Calculated properties

Y3NbO7 in C2221, no. 20 by HSE06 → calculated max. energy gap near EF 4.416 eV, calculated HOMO-LUMO energy gap ΔEHL 4.416 eV